Computed values

Q: What does r²SCAN give for monoclinic Fe<sub>6</sub>CdAg<sub>4</sub>Cs<sub>2</sub>F<sub>26</sub> [Cm]?
A: The net magnetic moment is 0.00 μB per formula unit.

Q: What does r²SCAN give for orthorhombic Hg<sub>4</sub>SeS<sub>3</sub> [Pmn2<sub>1</sub>]?
A: The net moment is 0.00 μB/formula unit.